We ran r²SCAN on Au5As (P4/mmm, #123) and found that its average Bader volume per Au atom is 17.9 Å3 and its average Bader volume per As atom is 17.9 Å3.

We ran r²SCAN on Sr2Ni2Cu15 (R-3m, #166) and found that its average Bader volume per Sr atom is 16.9 Å3, its average Bader volume per Ni atom is 12.8 Å3 and its average Bader volume per Cu atom is 13.6 Å3.

We ran r²SCAN on TiAu3Al (Pm-3m, #221) and found that its average Bader volume per Ti atom is 10.2 Å3, its average Bader volume per Au atom is 22.7 Å3 and its average Bader volume per Al atom is 6.7 Å3.

When BiInO3 (Pcca) is calculated with r²SCAN, the average Bader volume per Bi atom is 20.1 Å3, the average Bader volume per In atom is 13.7 Å3 and the average Bader volume per O atom is 14.8 Å3.

When Ba3Te4O11 (P-1, #2) is calculated with r²SCAN, the average Bader volume per Ba atom is 24.4 Å3, the average Bader volume per Te atom is 20.9 Å3 and the average Bader volume per O atom is 16.3 Å3.

We ran r2SCAN+rVV10 on Tb6OsI10 (P-1, #2) and found that its average Bader volume per Tb atom is 18.7 Å3, its average Bader volume per Os atom is 36.9 Å3 and its average Bader volume per I atom is 47.4 Å3.

We ran r²SCAN on PbAcAg2F8 (P-1, #2) and found that its average Bader volume per Ag atom is 18.0 Å3, its average Bader volume per Pb atom is 20.7 Å3, its average Bader volume per Ac atom is 21.3 Å3 and its average Bader volume per F atom is 14.7 Å3.

When RbPt2F11 (Ibam) is calculated with r²SCAN, the average Bader volume per Rb atom is 27.2 Å3, the average Bader volume per Pt atom is 11.3 Å3 and the average Bader volume per F atom is 15.6 Å3.

When C15H9BrMnN3O3 (P-1) is calculated with r2SCAN+rVV10, the average Bader volume per Mn atom is 8.3 Å3, the average Bader volume per C atom is 10.0 Å3, the average Bader volume per O atom is 20.5 Å3, the average Bader volume per N atom is 12.8 Å3, the average Bader volume per H atom is 6.1 Å3 and the average Bader volume per Br atom is 38.1 Å3.

We ran r²SCAN on Y2Ir5Zn5 (Pmmm, #47) and found that its average Bader volume per Y atom is 15.3 Å3, its average Bader volume per Ir atom is 21.4 Å3 and its average Bader volume per Zn atom is 12.3 Å3.

We ran r²SCAN on Ho3Rh9Sn3Si2 (P-62m, #189) and found that its average Bader volume per Ho atom is 14.7 Å3, its average Bader volume per Rh atom is 18.7 Å3, its average Bader volume per Sn atom is 16.9 Å3 and its average Bader volume per Si atom is 10.7 Å3.

We ran r2SCAN+rVV10 on LaSb3Te6 (P21/m, #11) and found that its average Bader volume per La atom is 23.2 Å3, its average Bader volume per Sb atom is 26.6 Å3 and its average Bader volume per Te atom is 40.1 Å3.

When C15H12AuNO2 (P-1, #2) is calculated with r2SCAN+rVV10, the average Bader volume per N atom is 17.8 Å3, the average Bader volume per H atom is 6.3 Å3, the average Bader volume per Au atom is 32.1 Å3, the average Bader volume per C atom is 10.4 Å3 and the average Bader volume per O atom is 15.6 Å3.

We ran r²SCAN on Ag2ScTi2S6 (P-31m, #162) and found that its average Bader volume per Ag atom is 18.2 Å3, its average Bader volume per Sc atom is 9.8 Å3, its average Bader volume per Ti atom is 9.2 Å3 and its average Bader volume per S atom is 24.8 Å3.

We ran r²SCAN on ScCoGe (P4/nmm, #129) and found that its average Bader volume per Sc atom is 11.5 Å3, its average Bader volume per Co atom is 13.3 Å3 and its average Bader volume per Ge atom is 23.1 Å3.

When ordered Mg0.5Zn1.5Ag3 (P21/m, #11) is calculated with r²SCAN, the average Bader volume per Mg atom is 6.2 Å3, the average Bader volume per Ag atom is 19.5 Å3 and the average Bader volume per Zn atom is 13.3 Å3.

When Ba6Sr2Cu7CoO24 (Pmm2, #25) is calculated with r²SCAN, the average Bader volume per Ba atom is 20.1 Å3, the average Bader volume per Sr atom is 15.2 Å3, the average Bader volume per Cu atom is 7.6 Å3, the average Bader volume per Co atom is 6.7 Å3 and the average Bader volume per O atom is 11.6 Å3.

When molybdenum(VI) tetrachloride oxide (P-1, #2) is calculated with r2SCAN+rVV10, the average Bader volume per Mo atom is 10.8 Å3, the average Bader volume per O atom is 16.6 Å3 and the average Bader volume per Cl atom is 28.1 Å3.

We ran r2SCAN+U+rVV10 on Tl3InV2Cl9 (C2/m, #12) and found that its average Bader volume per Tl atom is 32.4 Å3, its average Bader volume per In atom is 29.6 Å3, its average Bader volume per V atom is 10.1 Å3 and its average Bader volume per Cl atom is 28.4 Å3.

We ran r2SCAN+rVV10 on CsCdAsSe3 (P21/c, #14) and found that its average Bader volume per Cs atom is 39.6 Å3, its average Bader volume per Cd atom is 21.3 Å3, its average Bader volume per As atom is 22.4 Å3 and its average Bader volume per Se atom is 36.9 Å3.

We ran r²SCAN on MoPd9Cu2 (P4/mmm, #123) and found that its average Bader volume per Mo atom is 13.1 Å3, its average Bader volume per Pd atom is 15.2 Å3 and its average Bader volume per Cu atom is 11.5 Å3.

We ran r²SCAN on SmAgPb (P63mc, #186) and found that its average Bader volume per Sm atom is 20.9 Å3, its average Bader volume per Ag atom is 24.1 Å3 and its average Bader volume per Pb atom is 31.7 Å3.

When MnCo2GaC (P4/mmm, #123) is calculated with r²SCAN, the average Bader volume per Mn atom is 10.3 Å3, the average Bader volume per Co atom is 11.0 Å3, the average Bader volume per Ga atom is 14.4 Å3 and the average Bader volume per C atom is 8.7 Å3.

When NaAcTe2 (R-3m) is calculated with r2SCAN+rVV10, the average Bader volume per Na atom is 10.6 Å3, the average Bader volume per Ac atom is 27.4 Å3 and the average Bader volume per Te atom is 53.6 Å3.

When Cr2W3O12 (R-3, #148) is calculated with r2SCAN+U, the average Bader volume per Cr atom is 7.6 Å3, the average Bader volume per W atom is 11.9 Å3 and the average Bader volume per O atom is 17.3 Å3.

When Mo2Ru5SiB2 (P4/mbm, #127) is calculated with r²SCAN, the average Bader volume per Mo atom is 13.1 Å3, the average Bader volume per Ru atom is 14.3 Å3, the average Bader volume per Si atom is 9.7 Å3 and the average Bader volume per B atom is 6.8 Å3.

We ran r²SCAN on Nb2PtSi2 (C2/m, #12) and found that its average Bader volume per Nb atom is 14.6 Å3, its average Bader volume per Pt atom is 21.1 Å3 and its average Bader volume per Si atom is 13.6 Å3.

We ran r2SCAN+U on CrTiTaO6 (P42nm, #102) and found that its average Bader volume per Cr atom is 7.7 Å3, its average Bader volume per Ti atom is 6.8 Å3, its average Bader volume per Ta atom is 8.9 Å3 and its average Bader volume per O atom is 12.2 Å3.

When Ti2CuSi2 (C2/m, #12) is calculated with r²SCAN, the average Bader volume per Ti atom is 10.8 Å3, the average Bader volume per Cu atom is 14.1 Å3 and the average Bader volume per Si atom is 17.6 Å3.

We ran r2SCAN+rVV10 on Ba6PtAs2N (P21/c, #14) and found that its average Bader volume per Ba atom is 31.0 Å3, its average Bader volume per Pt atom is 41.0 Å3, its average Bader volume per As atom is 47.1 Å3 and its average Bader volume per N atom is 20.7 Å3.

When Pt3Sn2Bi (Cmcm) is calculated with r²SCAN, the average Bader volume per Pt atom is 22.3 Å3, the average Bader volume per Sn atom is 18.7 Å3 and the average Bader volume per Bi atom is 22.8 Å3.

When MgCrIr2 (P4/mmm, #123) is calculated with r²SCAN, the average Bader volume per Mg atom is 4.8 Å3, the average Bader volume per Cr atom is 8.9 Å3 and the average Bader volume per Ir atom is 21.5 Å3.